First-principles data

Within HSEsol, Sn2O3 (P21/c) is found to have a magnetic moment of 0.00 μB per formula unit.
Within r2SCAN+U, orthorhombic Ag2O3 (Fdd2, #43) is found to have a net moment of 0.00 μB/formula unit.
orthorhombic Cu2MgO4 (Imma, #74) was studied in r2SCAN, where its magnetic moment per formula unit equals 3.76 μB.
ScZrCo2 (Cmmm) was studied in r2SCAN (remark: doubtful: two programs disagree under PBEsol; another spin order may be lower), where its net moment equals 1.21 μB/formula unit.
Within r2SCAN, α-Fe2O3 (R-3c) is found to have a total spin moment per formula unit of 0.00 μB.
Within PBEsol, orthorhombic TcCo2Pt (Cmcm, #63) (remark: the magnetic order is undecided) is found to have a M_tot of 0.00 μB per formula unit.
tetragonal IrAsO4 (I4_1md, #109) was studied in rMS-RPBEl, where its total spin moment per formula unit equals 0.23 μB.
orthorhombic Cu2Au4O3 (Amm2, #38) was studied in r2SCAN (remark: the magnetic order is undecided), where its total spin moment per formula unit equals 0.50 μB.
Within r2SCAN, henmilite (Ca2Cu[B(OH)4]2(OH)4) (P-1, #2) is found to have a magnetic moment of 0.00 μB/formula unit.
VB4O7 (Cmcm) was studied in r2SCAN+U, where its net magnetic moment equals 0.00 μB per formula unit.
Rb2Co4O7 (C2/m) was studied in r2SCAN, where its total spin moment equals 0.00 μB/formula unit.
Within r2SCAN, Ti4ZnSn (C2/m) is found to have a net moment of 0.00 μB/formula unit.
Within r2SCAN, CaZn (Cmcm) is found to have a total spin moment per formula unit of 0.00 μB.
orthorhombic AgMgGaSe3 (C222_1, #20) was studied in r2SCAN+rVV10, where its magnetic moment equals 0.00 μB/formula unit.
Bi2Po (P21/m) was studied in r2SCAN+rVV10, where its net magnetisation per formula unit equals 0.00 μ_B.
hexagonal MnCrIr6 (P-6m2, #187) was studied in r2SCAN, where its total magnetic moment equals 3.10 μB per formula unit.
hexagonal WMoCo6 (P-6m2, #187) was studied in PBEsol (remark: other calculations of this phase find no net moment), where its net moment per formula unit equals 1.52 μB.
Within r2SCAN, tetragonal IrPt12Ga3 (P4/mmm, #123) (remark: doubtful: a missing or small moment may come from starting with too little spin, or none) is found to have a net moment of 0.00 μB/formula unit.
Within rev-vdW-DF2, tetragonal KBe2AsSe (I4mm, #107) is found to have a magnetic moment of 0.00 μB per formula unit.
monoclinic AgCrHfS4 (P2/m, #10) was studied in HSE03 (remark: other calculations of this phase find no net moment), where its magnetic moment equals 3.00 μB/formula unit.
Within PBEsol, Ba2Ni2CuN2 (C2/c) is found to have a magnetic moment of 0.00 μB per formula unit.
orthorhombic MnFePd3Ni3 (Pmmm, #47) was studied in SOGGA11 (remark: another spin order may be lower), where its total magnetic moment equals 9.3 μB per formula unit.
Within PBE0@PBE, Na2ReCl6 (Fm-3m) (remark: other calculations of this phase find no net moment) is found to have a total magnetic moment per formula unit of 3.00 μB.
tetragonal Cs2MoCl6 (I4/mmm, #139) was studied in r2SCAN+rVV10, where its magnetic moment per formula unit equals 0.00 μB.